Computed values

r2SCAN+D4 predicts that monoclinic C8H24Ga2N2 [No. 14] has a unit cell volume of 641.1 Å³, a number of atoms in the cell of 72 and a volume per atom of 8.904 Å³.
HSE06+D3 gives triclinic C6H8O4 [No. 2] a unit cell volume of 163.5 Å³ and a number of formula units Z of 1.
r2SCAN+rVV10 gives Ti2In12N [P-3m1] a unit cell volume (Z = 1) of 334.5 Å³.
DFT-PBEsol gives tetragonal CuIrFe4Ge2 [No. 115] a unit cell volume of 96.47 Å³ and a number of atoms in the cell of 8.
PET-MAD-S 1.6 (machine-learned potential) gives cubic cesium tin bromide [No. 221] a unit cell volume of 197.6 Å³ and a number of atoms in the cell of 5.
DFT-PBEsol gives monoclinic GaCd2NaSe3S [No. 8] a unit cell volume (Z = 2) of 421.7 Å³.
rev-vdW-DF2 predicts that half-Heusler ZrCoSb [F-43m] has a unit cell volume (Z = 4) of 223.2 Å³.
hybrid DFT (HSE06) gives TiAl3-type Pt3V a unit cell volume (Z = 2) of 118.9 Å³ and a volume per atom of 14.86 Å³.
DFT-PBEsol gives tetragonal GaRh2U2 [No. 127] a unit cell volume (10 atoms) of 187.4 Å³.
MACE-MPA-0 (machine-learned potential) gives monoclinic MoTaCr2C4 [No. 10] a unit cell volume of 76.34 Å³ and a number of formula units Z of 1.
hybrid DFT (HSE06) predicts that orthorhombic ordered Si0.5Ge0.5O2 [No. 30] has a unit cell volume of 100.0 Å³ and a number of atoms in the cell of 12.
DFT (r2SCAN) predicts that Fe2Co2Al7 [I4/mmm] has a unit cell volume of 271.5 Å³ and a number of atoms in the cell of 22.
DFT (LDA) predicts that rhombohedral Bi2CaS4 [No. 166] has a unit cell volume (hexagonal axes) of 503.7 Å³, a number of atoms in the cell of 21 and a volume per atom of 23.98 Å³.
PET-OMAD-S (machine-learned potential) predicts that Sc4As3Sb [Cmmm] has a unit cell volume of 335.4 Å³, a number of formula units Z of 2 and a volume per atom of 20.96 Å³.
MEAM (force field) predicts that cubic PtCu3 [No. 221] has a unit cell volume (Z = 1) of 50.88 Å³.
DFT-PBEsol predicts that alpha-cesium perrhenate [No. 141] has a unit cell volume (24 atoms) of 511.3 Å³ and a volume per atom of 21.30 Å³.
revTPSS predicts that Ag8GeS6 [Pna21] (remark: it relaxed far from the starting structure) has a unit cell volume of 1159 Å³ and a number of formula units Z of 4.
DFT (r2SCAN) predicts that Au2Bi [Fd-3m] has a unit cell volume (24 atoms) of 517.0 Å³ and a volume per atom of 21.54 Å³.
hybrid DFT (HSE06) predicts that orthorhombic VScO3 [No. 73] has a unit cell volume of 884.8 Å³ and a number of atoms in the cell of 80.
PBE+U predicts that CdNi7O8 [Amm2] has a unit cell volume of 378.2 Å³ and a number of atoms in the cell of 32.
DFT (r2SCAN) predicts that orthorhombic Al4NP2As [No. 38] has a unit cell volume (Z = 2) of 290.0 Å³.
DFT (r2SCAN) predicts that pyrochlore gadolinium ruthenate has a unit cell volume (88 atoms) of 1072 Å³.
DFT-PBEsol predicts that tetragonal Zn3Cd2O5 [No. 119] has a unit cell volume of 269.2 Å³ and a number of formula units Z of 2.
r2SCAN+rVV10 gives rhombohedral CaSb2Te4 [No. 166] a unit cell volume (hexagonal axes) of 691.3 Å³ and a number of formula units Z of 3.